Computed values

Within HSE06, Si migration by the interstitial mechanism in ZnTe (F-43m) (zinc-blende, charge +2) is found to have a migration energy (E_m) for three-dimensional transport of 1.28 eV.

AlFe₅V₄ (P4/mmm) was studied in r2SCAN, where its K_0 equals 111 GPa.

Within r2SCAN, AlNiNb (I4mm) is found to have an average volume per atom of 14.0 Å^3/atom.

Within HLE16, Li₉NSe₃ (Pm-3m) is found to have a CBM effective mass of 0.42 mₑ.